{"formula": "monoclinic Mo₇Ag", "sg": "C2/m, No. 12", "case": "(001)-plane biaxial strain: +1%", "xc": "EAM (force field)", "energy difference ΔE with respect to the unstrained lattice [meV/atom]": 3.760, "mean in-plane normal stress in the tension-positive convention [GPa]": 3.729}
{"formula": "trigonal Al₃NP₂", "sg": "P3m1, No. 156", "case": "(112̄0)-plane biaxial strain: -0.8%", "xc": "PET-OMat-S (machine-learned potential)", "energy difference ΔE with respect to the unstrained lattice [meV/atom]": 1.321, "mean in-plane normal stress in the tension-positive convention [GPa]": -1.566}
{"formula": "antifluorite K₂Te", "case": "(001)-plane biaxial strain: -1%", "xc": "PET-MAD-S 1.6 (machine-learned potential)", "energy difference ΔE with respect to the unstrained lattice [meV/atom]": 0.833, "mean in-plane normal stress in the tension-positive convention [GPa]": -0.288}
{"formula": "trigonal SrMg₂Sb₂", "sg": "P3̄m1, No. 164", "case": "(0001)-plane biaxial strain: +1%", "xc": "r2SCAN meta-GGA", "energy difference ΔE with respect to the unstrained lattice [meV/atom]": 1.722, "mean in-plane normal stress in the tension-positive convention [GPa]": 0.916}
{"formula": "NaInO2", "sg": "R-3m", "case": "-0.75% uniaxial strain along [0001]", "xc": "PBE+D4", "energy difference ΔE with respect to the unstrained lattice [meV/atom]": 0.365, "stress along the uniaxial loading direction (positive for tension) [GPa]": -0.973}
{"formula": "rhombohedral ScGaN₂", "sg": "R3̄m, No. 166", "case": "(0001)-plane biaxial strain: +0.5%", "xc": "DFT (PBEsol)", "energy difference ΔE with respect to the unstrained lattice [meV/atom]": 0.811, "mean in-plane normal stress in the tension-positive convention [GPa]": 2.535}
{"formula": "trigonal In₂BAs₃", "sg": "P3m1, No. 156", "case": "uniaxial strain ∥ [0001]: -0.5%", "xc": "MACE-MPA-0 (machine-learned potential)", "energy difference ΔE with respect to the unstrained lattice [meV/atom]": 0.182, "stress along the uniaxial loading direction (positive for tension) [GPa]": -0.479}
{"formula": "GaSb", "case": "(001)-plane biaxial strain: -2.4%", "xc": "PET-MAD-S 1.6 (machine-learned potential)", "energy difference ΔE with respect to the unstrained lattice [meV/atom]": 8.135, "mean in-plane normal stress in the tension-positive convention [GPa]": -1.972}
{"formula": "rhombohedral NaN₃", "sg": "R3̄m, No. 166", "case": "(0001)-plane biaxial strain: +0.8%", "xc": "r2SCAN meta-GGA", "energy difference ΔE with respect to the unstrained lattice [meV/atom]": -0.042, "mean in-plane normal stress in the tension-positive convention [GPa]": 0.313}
{"formula": "rocksalt BaSe", "sg": "Fm3̄m, No. 225", "case": "(001)-plane biaxial strain: -1.5%", "xc": "DFT (PBE)", "energy difference ΔE with respect to the unstrained lattice [meV/atom]": 5.159, "mean in-plane normal stress in the tension-positive convention [GPa]": -1.482}
{"formula": "orthorhombic MnCoNi₂", "sg": "Pmmm, No. 47", "case": "uniaxially strained by -3% along [100], zero transverse strain", "xc": "MEAM (force field)", "energy difference ΔE with respect to the unstrained lattice [meV/atom]": 10.50, "stress along the uniaxial loading direction (positive for tension) [GPa]": -10.43}
{"formula": "InN", "case": "uniaxial strain ∥ [112̄0]: +1.2%", "xc": "GFN1-xTB (tight binding)", "energy difference ΔE with respect to the unstrained lattice [meV/atom]": 0.669, "stress along the uniaxial loading direction (positive for tension) [GPa]": 1.015}